Ho₃Os in Pnma, #62
functional: r2SCAN
absorption of a small sphere in water (400 to 700 nm): 14 μm²/μm³
absorption of a small sphere in water (700 to 1350 nm): 5.8 μm²/μm³

CaCO3 in Pmmn, on the lattice of SrCO3
functional: HSE06+BSE
binding energy of the lowest direct exciton: 1.845 eV
energy of the lowest bright exciton: 5.497 eV
refractive index at 589 nm with excitons: 1.796
lab value: unstrained CaCO3 (phase not stated): refractive index 1.59 (natural mineral, single value, polymorph)

discandium carbide in R3̄m, #166
functional: r2SCAN
wavelength (dip in reflectance): 420 nm
reflectance (dip in reflectance): 26 %

Ag₃PuCl₆ in R3̄, #148
functional: r²SCAN+rVV10
energy above hull: 52 meV/atom
cohesive energy: 3.47 eV/atom
density: 5.11 g/cm³
formation energy with spin-orbit coupling: -1.342 eV/atom

Y₂IrZnC in P4/mmm, #123
functional: r2SCAN
volume: 19.1 Å³/atom

hafnium trisulphide in P2₁/m, #11, Hf 4f XPS peak, reference: hafnium, in space group 194
functional: r2SCAN
binding energy from the valence band top: 14.95 eV
binding energy shift: 0.75 eV
initial state part of the shift: -0.17 eV
screening part of the shift: 0.92 eV

Y₂CuInS₄ in Cmcm, #63
functional: r²SCAN + spin-orbit coupling
remark: The undoped crystal's own electrons and holes change the coefficient by 10 μV/K or more up to 10¹⁸ per cm³ at 900 K, and the second set's often at heavier doping and lower temperature too. Those values hang on the gap, and on giving electrons and holes the same relaxation time. r2SCAN usually makes a gap too narrow. HSE06 gives these bands a gap of 1.35 eV
undoped conductivity over relaxation time (600 K): 0.0014 ×10¹⁸ per Ω m s
undoped conductivity over relaxation time (900 K): 0.038 ×10¹⁸ per Ω m s

In₂PbF₄ in I4/mmm, #139, atomically thin sheet, 1 ML
functional: rVV10
cleavage energy: 0.45 J/m2

MgTa₂Ru₃ in P4/mmm, #123
functional: r2SCAN
interband ε2 (0.5 eV): 37
interband ε2 (0.75 eV): 27
interband ε2 (1 eV): 27
interband ε2 (1.25 eV): 26
interband ε2 (1.5 eV): 24
interband ε2 (2 eV): 26

calcium pyroantimonate in C2/m, #12
functional: mBEEF
remark: doubtful: the cell isn't fully relaxed
hole mass (harmonic mean over directions): 2.520 m_e

BaLaSb2Se6 in P21/c
functional: r²SCAN+rVV10
energy above hull: 0.0 meV/atom
cohesive energy: 4.11 eV/atom
density: 5.82 g/cm³
formation energy with spin-orbit coupling: -1.278 eV/atom

CdBe₄S₂Se₃ in I4̄m2, #119
functional: PBEsol
elastic Debye temperature: 398.1 K